Computed values

Compound & Symmetry & Functional & Result \\
\hline
NiAs-type titanium monosulfide & - & DFT (PBEsol) & unit cell volume 57.13 Å³; number of formula units Z 2; volume per atom 14.28 Å³ \\
HfNTa & Pmn2_1, #31 & rev-vdW-DF2 & unit cell volume 84.70 Å³; number of formula units Z 2; volume per atom 14.12 Å³ \\
LaCoO3 & P21/m & r²SCAN+U & unit cell volume (20 atoms) 256.0 Å³ \\
hcp iridium & P6_3/mmc, #194 & r2SCAN meta-GGA & unit cell volume (2 atoms) 28.71 Å³ \\
CoCuSi2 & Pmc2_1, #26 & DFT (PBEsol) & conventional cell volume 98.08 Å³; number of atoms in the cell 8 \\
NbTa2W2 & I4mm, #107 & HSE12s & unit-cell volume 169.8 Å³; number of formula units Z 2 \\
B2O6ZnZr & R-3, #148 & HSE06 hybrid DFT & unit cell volume (hexagonal axes, 30 atoms) 298.8 Å³ \\
BeO & F-43m & AFQMC & conventional cell volume (8 atoms) 55.54 Å³; volume per atom 6.942 Å³ \\
Al2Pd3Zn & P4/mmm, #123 & r2SCAN meta-GGA & unit cell volume (Z = 1) 84.68 Å³ \\
zinc sulfide & P6_3/mmc, #194 & DFT-LDA & unit cell volume 62.37 Å³; number of formula units Z 2 \\
Ge3V5 & I4/mcm, #140 & LAK & cell volume V 469.4 Å³; number of formula units Z 4 \\
Ir2ZnZr & P4/mmm, #123 & DFT-LDA & volume of the conventional unit cell (Z = 1) 59.26 Å³ \\
SSeSn2 & Amm2, #38 & DFT-LDA & unit-cell volume 191.0 Å³; number of formula units Z 2 \\
molybdenum phosphide & P-6m2, #187 & HSE06 hybrid DFT & conventional cell volume 28.16 Å³; number of formula units Z 1; volume per atom 14.08 Å³ \\
CdKNaPbS4 & C2, #5 & PET-OMAD-S (machine-learned potential) & volume of the unit cell 437.6 Å³; number of formula units Z 2 \\
As3GaIn3Sb & Amm2, #38 & SOGGA11 & unit cell volume (16 atoms) 463.0 Å³; volume per atom 28.94 Å³ \\
Ca2Cu6P5 & I4/mmm, #139 & DFT (PBE) & conventional cell volume (26 atoms) 397.2 Å³ \\
Fe4Ge2Lu & Pnnm, #58 & r2SCAN meta-GGA & unit cell volume 204.8 Å³; number of atoms in the cell 14 \\
NbV5Ga2 & P-4m2 & SevenNet-0 (machine-learned potential) & unit cell volume (Z = 1) 115.4 Å³; volume per atom 14.42 Å³ \\
Cs4CoO4 & I-42m & r²SCAN+U+rVV10 & unit cell volume (Z = 2) 524.2 Å³; volume per atom 29.12 Å³ \\
BrCl2I & P-1, #2 & r²SCAN+D3(BJ) & conventional cell volume (8 atoms) 255.2 Å³ \\
SrIrCuZn & R3m & HSE06 hybrid DFT & unit-cell volume (hexagonal axes) 257.5 Å³; number of atoms in the cell 12 \\
CuNa2O4Pd2 & Cm, #8 & r2SCAN meta-GGA & volume of the conventional unit cell (36 atoms) 424.8 Å³ \\
La4O12Ti3 & R-3, #148 & DFT (PBE) & cell volume (hexagonal axes) 715.7 Å³; number of formula units Z 3 \\
rock salt tin selenide & Fm-3m, #225 & PET-OMAD-S (machine-learned potential) & volume of the unit cell 210.3 Å³; number of formula units Z 4; volume per atom 26.28 Å³ \\
Ba2Cs2NpO6 & C2/m, #12 & r2SCAN meta-GGA & volume of the conventional unit cell 515.2 Å³; number of atoms in the cell 22; volume per atom 23.42 Å³ \\
Au5PdZn4 & P4/mmm, #123 & r2SCAN meta-GGA & cell volume (Z = 1) 157.0 Å³; volume per atom 15.70 Å³ \\
cubic perovskite CaHfO3 & Pm-3m & r2SCAN meta-GGA & cell volume V 67.33 Å³; number of atoms in the cell 5 \\
Ni2Si2Y & P4/nmm, #129 & r2SCAN meta-GGA & unit cell volume 146.5 Å³; number of atoms in the cell 10 \\
ZnGe2O5 & P-1 & DFT (PBEsol) & volume of the conventional unit cell (16 atoms) 167.3 Å³ \\
spinel sodium tungstate & - & PET-OMat-S (machine-learned potential) & unit cell volume (56 atoms) 798.2 Å³ \\
MoNb6Ru & I4/mmm, #139 & r²SCAN+rVV10 & volume of the conventional unit cell 271.4 Å³; number of formula units Z 2; volume per atom 16.96 Å³ \\